barium cobalt tin oxide (Ba₃CoSn₂O₉) (P-3m1) was studied in r2SCAN+U, where its mn* parallel to the (001) plane equals 3.2 m0 and its c-axis electron effective mass equals 24 m0. Ti₂WC₂Si (P6₃mc) was studied in DFT-PBEsol, where its lowest q = 0 optical phonon frequency ν_opt (minus sign if imaginary) equals 69.91 cm⁻¹, its basal-plane ρe-ph at 300 K equals 23.31 micro-ohm cm, its phonon-induced electrical resistivity in the c direction at 300 K equals 37.80 micro-ohm cm, its total EPC strength λ equals 0.444 and its mean free path le of conduction electrons at 300 K equals 7.685 nm. Within DFT-r2SCAN, Sr6CaHf(BO3)6 (R-3) is found to have an αa (300 K) of 21.0 ppm/°C, a coefficient of linear thermal expansion (CLTE) parallel to b at 300 K of 21.0 ppm/°C and a c-axis CTE at 300 K of 6.1 ppm/°C. an YCuS₂ (100)/SrTa₂O₆ (101) junction was studied in r2SCAN+rVV10 with HSE06 band edges, where its valence band offset (YCuS₂ relative to SrTa₂O₆) equals 2.53 eV and its conduction band offset (YCuS₂ relative to SrTa₂O₆) equals 0.38 eV. ZnSc2O4 (Fd-3m) was studied in DFT-r2SCAN, where its lattice thermal conductivity along the most conductive direction at 300 K (BTE, r2SCAN) equals 15.31 W/mK. Within DFT-PBEsol, the Ru-Pt compound Ru₃Pt (I4/mmm) (fixed Co₃Pt cell) is found to have an average nearest-neighbor distance ⟨dNN⟩ of 2.535 Å and an average Ru-site bond length (12 nearest neighbors) of 2.549 Å. YFeCuSi2 (I-4m2) was studied in DFT-r2SCAN, where its largest local spin moment inside an integration sphere equals 2.15 μB. Na₂GeTeO₆ (P-31c) was studied in DFT-r2SCAN, where its heat of formation equals -1.7 eV/atom.